* Ca₂YAgAu₂In₃ (#38): r2SCAN Ag–In nearest-neighbor distance 2.85 Å, Au–In nearest-neighbor distance 2.93 Å, Y–Au nearest-neighbor distance 3.05 Å, Ca–Au nearest-neighbor distance 3.10 Å
* YbRh₂SiP (#107): r2SCAN Si–P nearest-neighbor distance 2.32 Å, Rh–Si nearest-neighbor distance 2.38 Å, Yb–P nearest-neighbor distance 3.04 Å
* C15H10ClNOS2 (P-1): r²SCAN+rVV10 C–H nearest-neighbor distance 1.08 Å, C–O nearest-neighbor distance 1.22 Å, C–N nearest-neighbor distance 1.30 Å, minimum C–C interatomic distance 1.38 Å, C–S nearest-neighbor distance 1.72 Å, C–Cl nearest-neighbor distance 1.74 Å
* NiInHfTe₃ (#11): r²SCAN+rVV10 Ni–Te nearest-neighbor distance 2.54 Å, Hf–Te nearest-neighbor distance 2.80 Å, In–Te nearest-neighbor distance 3.23 Å
* PdCuAu₅ (#65): r2SCAN Pd–Au nearest-neighbor distance 2.77 Å, minimum Au–Au interatomic distance 2.80 Å, Cu–Au nearest-neighbor distance 2.80 Å
* Rb2Zr(IO3)6 (R-3): r2SCAN I–O nearest-neighbor distance 1.80 Å, Zr–O nearest-neighbor distance 2.08 Å, Rb–O nearest-neighbor distance 3.01 Å
* Cs₂LiBiF₆ (#225): r2SCAN Li–F nearest-neighbor distance 2.17 Å, Bi–F nearest-neighbor distance 2.28 Å, Cs–F nearest-neighbor distance 3.15 Å
* LaPd5Ge2 (Immm): r2SCAN Pd–Ge nearest-neighbor distance 2.43 Å, La–Ge nearest-neighbor distance 3.21 Å